First-principles data

Within PBEsol, triclinic Au1 I7 Sn2 (P-1) is found to have a unit-cell volume of 367.2 Å³ and a number of atoms in the cell of 10.
Within r²SCAN+D4, monoclinic nitronium hexafluorobromate (P2/m) is found to have a unit cell volume (10 atoms) of 130.2 Å³ and a volume per atom of 13.02 Å³.
Within PBEsol, monoclinic Ag1 Al1 Se4 Zn2 (Pm) is found to have a unit cell volume of 187.6 Å³ and a number of atoms in the cell of 8.
Within r²SCAN+rVV10, trigonal Ca1 Cu2 S2 (P-3m1) is found to have a cell volume (5 atoms) of 84.35 Å³.
In2PAs (Cm) was studied in MACE-MPA-0 (machine-learned potential), where its unit cell volume equals 674.5 Å³ and its number of formula units Z equals 6.
tetragonal Ga1 K1 Mg2 S4 (I-42m) was studied in HSE06, where its cell volume V equals 375.4 Å³, its number of formula units Z equals 2 and its volume per atom equals 23.46 Å³.
Within BEEF-vdW, TiMnAu6 (C2/m) is found to have a volume of the conventional unit cell (Z = 2) of 285.3 Å³.
Within r²SCAN, tetragonal Ag1 Mg1 Zr1 (P4/nmm) is found to have a volume of the unit cell of 122.5 Å³, a number of formula units Z of 2 and a volume per atom of 20.42 Å³.